Calculated properties

According to DFT-PBEsol, CaLaZr2O6 (space group R32) has a lowest ω_opt(Γ) (< 0 if imaginary) of -101.1 1/cm.
According to DFT-PBEsol, CuBC4N4 (space group P-43m) (-1.5% uniaxial strain along [001]) has a lowest ω_opt(Γ) (< 0 if imaginary) of 87.93 1/cm, a one-third of the trace of the high-frequency dielectric tensor of 3.268, a direction-averaged n(0) of 1.808 and a birefringence Δn (ne − no) of -0.017.